Calculated properties

monoclinic Ca2Ru2Ga2C (C2/m, No. 12) by r²SCAN -> nearest neighbours (Ru–C) 1.84 Å, nearest neighbours (Ru–Ga) 2.47 Å, nearest neighbours (Ca–C) 2.73 Å
tetragonal Li2RuSnN (P4/mmm, No. 123) by r²SCAN -> nearest neighbours (Ru–N) 1.90 Å, nearest neighbours (Li–N) 2.08 Å, nearest neighbours (Li–Sn) 2.82 Å
cubic Hf5Re24 (I-43m, No. 217) by r²SCAN -> nearest neighbours (Re–Re) 2.50 Å, nearest neighbours (Hf–Re) 2.77 Å
monoclinic AgCu2PdF8 (C2/m, No. 12) by r²SCAN+U -> nearest neighbours (Cu–F) 1.90 Å, nearest neighbours (Ag–F) 2.10 Å, nearest neighbours (Pd–F) 2.10 Å
tetragonal ZrInAl2 (I-4m2, No. 119) by r²SCAN -> nearest neighbours (In–Al) 2.85 Å, nearest neighbours (Zr–Al) 2.85 Å
monoclinic CaLuF5 (C2/c, No. 15) by r²SCAN -> nearest neighbours (Lu–F) 2.21 Å, nearest neighbours (Ca–F) 2.37 Å
tetragonal Pd15GaBi4 (P4/mmm, No. 123) by r²SCAN -> nearest neighbours (Pd–Ga) 2.72 Å, nearest neighbours (Pd–Pd) 2.72 Å, nearest neighbours (Pd–Bi) 2.86 Å
tetragonal Y2MgPt4Ge3 (P-4m2, No. 115) by r²SCAN -> nearest neighbours (Pt–Ge) 2.40 Å, nearest neighbours (Mg–Pt) 2.61 Å, nearest neighbours (Y–Ge) 3.14 Å
C13H8ClCuN5O (P21/m) by r²SCAN+rVV10 -> nearest neighbours (C–H) 1.08 Å, nearest neighbours (C–O) 1.23 Å, nearest neighbours (C–N) 1.30 Å, nearest neighbours (Cu–N) 1.90 Å, nearest neighbours (Cu–Cl) 2.23 Å
trigonal Li2PbF6 (P-31m, No. 162) by r²SCAN -> nearest neighbours (Li–F) 2.00 Å, nearest neighbours (Pb–F) 2.08 Å
tetragonal TiTa2Ru (I4/mmm, No. 139) by r²SCAN -> nearest neighbours (Ti–Ru) 2.70 Å, nearest neighbours (Ta–Ru) 2.72 Å, nearest neighbours (Ta–Ta) 2.83 Å
tetragonal LaPt2AlSi (P4/nmm, No. 129) by r²SCAN -> nearest neighbours (Pt–Si) 2.42 Å, nearest neighbours (Pt–Al) 2.57 Å, nearest neighbours (La–Pt) 3.25 Å
trigonal CaFeTeO6 (P-31c, No. 163) by r²SCAN+U -> nearest neighbours (Te–O) 1.93 Å, nearest neighbours (Fe–O) 1.95 Å, nearest neighbours (Ca–O) 2.39 Å
La2Ir4GaP3 (P-4m2) by r²SCAN -> nearest neighbours (Ir–P) 2.34 Å, nearest neighbours (Ir–Ga) 2.46 Å, nearest neighbours (La–Ir) 3.16 Å
MnFe2Co3 (P4/mmm) by r²SCAN -> nearest neighbours (Fe–Co) 2.42 Å, nearest neighbours (Mn–Co) 2.51 Å
Mn2Pd6Cu (Fmmm) by r²SCAN -> nearest neighbours (Mn–Pd) 2.61 Å, nearest neighbours (Pd–Cu) 2.64 Å